- B4 Co1 Mn2 (space group Pmmm): r2SCAN formation energy from the elements -0.30 eV per atom
- S2 Sr3 Te1 (space group P-3m1): r2SCAN+rVV10 formation energy from the elements -2.30 eV per atom